Calculations on SnClF (tin(II) chloride fluoride) (No. 62) with r2SCAN+rVV10 yield an energy above the ground-state hull of 0.0 meV per atom, an atomisation energy per atom of 3.74 eV atom⁻¹, a density ρ of 4.35 g/cm3 and a formation energy E_f calculated with spin–orbit coupling (SOC) of -1.845 eV atom⁻¹. With r2SCAN+rVV10, we obtain for Ba2Ag2SbP (No. 187) an energy above the ground-state hull of 33 meV per atom, an atomisation energy per atom of 3.73 eV atom⁻¹, a density ρ of 6.24 g/cm3 and a formation energy E_f calculated with spin–orbit coupling (SOC) of -0.876 eV atom⁻¹. With DFT (r2SCAN), we obtain for Rb3Dy2TmO6 (No. 12) (remark: 4f levels left out) an energy above the ground-state hull of 2 meV per atom and a density ρ of 6.97 g/cm3. Calculations on SrNi2V2O8·2H2O (No. 12) with r2SCAN+U yield an energy above the ground-state hull of 3 meV per atom and a density ρ of 3.97 g/cm3. With r2SCAN+rVV10, we obtain for C15H16N2O (No. 9) an energy above the ground-state hull of 125 meV per atom, an atomisation energy per atom of 5.00 eV atom⁻¹ and a density ρ of 1.39 g/cm3. With DFT (r2SCAN), we obtain for SrZnF6 (P-1) an energy above the ground-state hull of 93 meV per atom, an atomisation energy per atom of 3.55 eV atom⁻¹ and a density ρ of 4.24 g/cm3. Calculations on K3Bi2PuS6 (C2/m) with r2SCAN+rVV10 yield an energy above the ground-state hull of 0.0 meV per atom, an atomisation energy per atom of 3.80 eV atom⁻¹, a density ρ of 5.01 g/cm3 and a formation energy E_f calculated with spin–orbit coupling (SOC) of -1.229 eV atom⁻¹. With r2SCAN+U+rVV10, we obtain for KMnSnCl5 (C2/c) an energy above the ground-state hull of 83 meV per atom, a density ρ of 2.69 g/cm3 and a formation energy E_f calculated with spin–orbit coupling (SOC) of -1.541 eV atom⁻¹. With r2SCAN+rVV10, we obtain for K2Mg2InCl7 (No. 139) an energy above the ground-state hull of 30 meV per atom, an atomisation energy per atom of 3.49 eV atom⁻¹ and a density ρ of 2.66 g/cm3. With DFT (r2SCAN), we obtain for CsYBe2F8 (No. 155) an energy above the ground-state hull of 55 meV per atom, an atomisation energy per atom of 5.36 eV atom⁻¹ and a density ρ of 3.36 g/cm3. With r2SCAN+rVV10, we obtain for Cs3NbSe4 (No. 62) an energy above the ground-state hull of 0.0 meV per atom, an atomisation energy per atom of 3.89 eV atom⁻¹ and a density ρ of 4.32 g/cm3. With r2SCAN+rVV10, we obtain for C15H16Br2Cl2O4V (P2/c) an energy above the ground-state hull of 239 meV per atom, an atomisation energy per atom of 4.70 eV atom⁻¹ and a density ρ of 2.10 g/cm3.